First-principles data

Na6SbP in P-6m2 | r2SCAN+rVV10 shifted to the HSE06 gap | static index of refraction (electronic only) 2.69 | high-frequency relative permittivity 7.22 | n at 589 nm 3.18 | birefringence in the long-wavelength limit 0.039 | birefringence Δn at 589 nm 0.170 | lowest photon energy with direct absorption coefficient α$_{dir}$ ≥ 1 μm⁻¹ 1.03 eV
triclinic P$_{2}$N$_{7}$H$_{12}$Br in P-1 | r2SCAN+rVV10 shifted to the HSE06 gap | principal refractive index at 589 nm (40° from b) 1.65 | 589 nm refractive index for polarization 22° off the c-axis 1.67 | principal refractive index at 589 nm (57° from b) 1.72
CoAg2Zn5 in I4/mmm | r2SCAN meta-GGA | orbital-resolved DOS at E$_{F}$ for Co 3d (eV⁻¹ per Co atom) 0.43 | orbital-resolved DOS at E$_{F}$ for Ag 4d (eV⁻¹ per Ag atom) 0.027 | orbital-resolved DOS at E$_{F}$ for Zn 3d (eV⁻¹ per Zn atom) 0.005
Hf7TiO16 in P1, F on O's site, site 1a at 0.35 0.71 0.39 | r2SCAN with HSE06 band edges (remark: further charges may be stable) | charge-state transition level (+1/0) referenced to the VBM 3.71 eV | donor ionization energy (+1/0) 1.03 eV
cubic Pd$_{6}$BBi$_{2}$ in Fm-3m, point defect Ge$_{\mathrm{Bi}}$, 1/8 substitution | r2SCAN meta-GGA | electronic density of states near the Fermi level (within about 0.4 eV) 0.572 states/eV per atom
Hf2VPd2 in I4/mmm | HSE06 hybrid DFT | electronic density of states near the Fermi level (within about 0.4 eV) 0.346 states/eV per atom | spin polarization near the Fermi level -9.85 % | max. atomic spin moment m$_{s}$ 2.494 μ_B
tetragonal strontium molybdate (101)/α-Li$_{2}$O(111) interface | r2SCAN+rVV10 | W$_{sep}$ 0.61 J m⁻² | minimum distance across the interface d$_{min}$ 1.96 Å | interface dipole 0.29 eV
tetragonal Ba$_{2}$CuUO$_{6}$ in I4/m | r2SCAN meta-GGA | phonon free energy at 50 K 48 meV atom⁻¹ | phonon free energy at 100 K 45 meV atom⁻¹ | phonon free energy at 200 K 30 meV atom⁻¹ | phonon free energy at 298 K 6 meV atom⁻¹ | phonon free energy at 600 K -107 meV atom⁻¹ | phonon free energy at 1000 K -315 meV atom⁻¹
cubic CdPd$_{3}$O$_{4}$(100) surface in Pm-3n, terminated by a half-occupied layer of CdPd$_{2}$, with PdO$_{4}$ beneath | r2SCAN meta-GGA | E$_{vac}$ − E$_{F}$ 4.3 eV
cubic CoNi(100) surface in Fd-3m | r2SCAN meta-GGA | surface energy 2.5 J m⁻²
tetragonal BaAg$_{2}$O$_{2}$ in I4$_{1}$/amd, point defect H$_{\mathrm{i}}$, in equilibrium with the host's decomposition products | r2SCAN with HSE06 band edges (remark: further charges may be stable) | ΔE$_{f}$(q = +1) with the Fermi energy at the VBM 0.14 eV | ΔE$_{f}$(q = -1) with the Fermi energy at the VBM 4.68 eV
tetragonal intermetallic MgTiCo2 in #123 | r2SCAN meta-GGA | average Bader volume of Mg 5.5 Å^3 | average Bader volume of Ti 9.7 Å^3 | average Bader volume of Co 19.5 Å^3
cubic Sr$_{2}$Ge in Fm-3m, [111] axis strained by -1.5%, remaining dimensions unchanged | DFT (PBEsol) | energy relative to the unstrained structure 1.229 meV atom⁻¹ | axial stress under uniaxial loading (tensile positive) -0.738 GPa
orthorhombic Ba$_{2}$SrAl$_{2}$Sn$_{2}$ in Immm | r2SCAN meta-GGA | electric field gradient V$_{zz}$ at Sn -5.58 ×10²¹ V/m² | quadrupole asymmetry parameter for tin 0.53
tetragonal CsKTl$_{2}$Cl$_{8}$ in I-4 | r2SCAN+SOC | valence-band spin splitting 4 meV | spin-splitting energy ΔE (CB) 0.00 meV
rhombohedral Li$_{2}$TaNbO$_{6}$ in R3, point defect W$_{\mathrm{Ta}}$ | r2SCAN with HSE06 band edges (remark: further charges may be stable) | PL FWHM (300 K, hole capture, initial charge 0) 0.59 eV